[r2SCAN+D3(BJ)] MoReS4 (#164), at p = 0.5 GPa: D(E) averaged from about 0.4 eV below to about 0.4 eV above EF = 0.520 states/eV per atom
[HISS] Fe2Si (#164), Cu incorporated on the Fe sublattice (CuFe) (next to 3 Fe and 5 Si), 1/24 substitution: D(E) averaged from about 0.4 eV below to about 0.4 eV above EF = 0.257 states/eV per atom, DOS spin polarization near EF = -25.95 %, net spin magnetic moment per cell = 54.65 μ_B, largest on-site spin moment = 3.070 μ_B